zinc blende BeTe, -2.4% [110] uniaxial strain / DFT-r2SCAN / mean electron effective mass: 0.36 m_e
IrCa$_2$Li$_2$O$_6$ (C2/m) / DFT-r2SCAN / mean electron effective mass: 9.20 m_e
HfCuBiS$_4$ (Imma) / DFT-r2SCAN / mean electron effective mass: 0.42 m_e
Ca9B2C4Cl8 (Cmcm) / DFT-r2SCAN / mean electron effective mass: 0.89 m_e
Dy$_2$Te$_4$O$_{11}$ (C2/c) / DFT-r2SCAN / mean electron effective mass: 2.30 m_e
C$_6$H$_8$O$_5$ (P2/c) / r2SCAN+rVV10 / mean electron effective mass: 1.50 m_e
Ba2BiInSe5 (Cmc21) / HSE06 with spin-orbit coupling where it matters, over all directions / mean electron effective mass: 0.64 m_e
Ag2CuMgCl6 (P1) / DFT-r2SCAN / mean electron effective mass: 20.00 m_e
ordered Cd$_{0.25}$Mg$_{0.75}$Te (Pmm2) / DFT-PBEsol / mean electron effective mass: 0.15 m_e
Cu2In2TeS3 (C2) / DFT-r2SCAN / mean electron effective mass: 0.09 m_e
alpha-Mg$_4$B$_2$S$_6$O$_{25}$ / DFT-r2SCAN / mean electron effective mass: 0.55 m_e
sigma-Ni$_2$P$_2$O$_7$ / DFT-PBEsol (remark: not the ground state) / mean electron effective mass: 2.37 m_e
ordered CdHf$_{0.5}$Zr$_{0.5}$N$_2$ (P2/m) / DFT-r2SCAN (remark: doubtful) / mean electron effective mass: 0.80 m_e
ScYAl2N4 (P2/m) / DFT-PBEsol (remark: doubtful) / mean electron effective mass: 0.34 m_e
InTlP$_2$Se$_6$ (P$\bar{1}$) / r2SCAN+rVV10 / mean electron effective mass: 0.67 m_e
Be$_3$Mg$_2$S$_2$Se$_3$ (R3m) / DFT-PBEsol / mean electron effective mass: 0.39 m_e
TlDyTe2 (R-3m) / r2SCAN+rVV10 / mean electron effective mass: 0.56 m_e
Sr4Zr3HfO12 (P4/mmm), at 2 GPa / DFT-PBEsol / mean electron effective mass: 0.49 m_e
BiLiSe$_2$ (P4$_1$2$_1$2), carriers: electrons / HSE06 with spin-orbit coupling where it matters / mean electron effective mass: 0.16 m_e
Ga$_2$Ba$_2$O$_5$ (Ima2), cell parameters taken from Ba$_2$In$_2$O$_5$ / DFT (LDA) / mean electron effective mass: 0.16 m_e
ordered Ba$_{0.8}$Ca$_{0.2}$Te (R$\bar{3}$m) / DFT-r2SCAN / mean electron effective mass: 0.38 m_e
vacancy-ordered double perovskite Rb$_2$TeBr$_6$ / rSCAN / mean electron effective mass: 0.41 m_e
Zn$_4$Hg$_2$S$_3$Se$_3$ (P3m1) / DFT-r2SCAN / mean electron effective mass: 0.11 m_e
TaAg$_3$SSe$_3$ (R3m), -2% biaxial strain parallel to (11$\bar{2}$0) / DFT-PBEsol / mean electron effective mass: 0.47 m_e
sillenite Bi$_{12}$SiO$_{20}$ / DFT-r2SCAN / mean electron effective mass: 0.84 m_e; vs experiment: electron mass 14 m_e (photocarrier kinetic response)
FeAsP (P2$_1$/c) / DFT-r2SCAN / mean electron effective mass: 1.30 m_e
InBiS$_3$ (Pnma) / DFT-PBEsol / mean electron effective mass: 0.35 m_e
K2NpBr2Cl4 (C2/m) / r2SCAN+rVV10 / mean electron effective mass: 11.00 m_e
norbergite-type Fe$_3$BO$_6$ / r2SCAN+U / mean electron effective mass: 7.60 m_e
In$_3$CsCl$_8$ (P$\bar{3}$m1) / r2SCAN+rVV10 / mean electron effective mass: 0.53 m_e
LiNaS (P4/nmm) / DFT-r2SCAN / mean electron effective mass: 0.35 m_e
C$_{14}$H$_{10}$Cl$_3$NO$_4$ (C2) / r2SCAN+rVV10 / mean electron effective mass: 26.00 m_e